LDA gives K<sub>2</sub>HI (space group No. 123) (remark: doubtful: the cell and its end members may not have kept one structure) an energy of mixing from KI and KH in the Fm-3m structure of 138.1 meV/atom.